Simulation summary

With PBEsol + SOC, we obtain for hexagonal YAgSn [P63mc] a highest phonon energy of 23 meV.
With DFT-r2SCAN, we obtain for orthorhombic Zr3IrN [Cmcm] a density of 9.41 g/cm³, an energy above competing phases of -16 meV/atom, a cohesive energy of 7.07 eV/atom and a states at Fermi level of 0.50 per eV per atom.
Calculations on MnZr(AsO4)2 [I-4m2] (at 300 K) with r²SCAN+U yield a median free path (heat carriers) of 25 nm, a median speed (heat carriers) of 3.3 km/s and a median lifetime (heat carriers) of 6.4 ps.
Calculations on C30H14CuF8O4 [P-1] with r²SCAN+rVV10 yield an electrons per atom (filled shells, Cu 3d) of 9.2, a band centre from the valence band top (filled shells, Cu 3d) of -2.36 eV, an electrons per atom (filled shells, H 1s) of 0.7, a band centre from the valence band top (filled shells, H 1s) of -6.06 eV, an electrons per atom (filled shells, C 2p) of 2.6 and a band centre from the valence band top (filled shells, C 2p) of -5.27 eV.
Calculations on hexagonal GdIrIn [P-62m] with DFT-r2SCAN yield a field gradient Vzz (Gd) of -5.54 ×10²¹ V/m², a quadrupole coupling size (Gd) of 170 MHz, a highest NQR line (Gd) of 85.1 MHz, a field gradient Vzz (In) of 3.87 ×10²¹ V/m² and a field gradient's asymmetry (In) of 0.47.
Calculations on monoclinic magnesium metaphosphate [C2/c] with DFT-r2SCAN yield a distance to the next valence band of 0.01 eV.
With DFT-PBEsol, we obtain for K2PdS2 [Pbam] a calculated smallest direct gap of 1.524 eV.
Calculations on orthorhombic Ba2SrF6 [Immm] with DFT-r2SCAN yield a mean phonon frequency (Ba) of 112 cm-1, a mean phonon frequency (Sr) of 137 cm-1 and a mean phonon frequency (F) of 227 cm-1.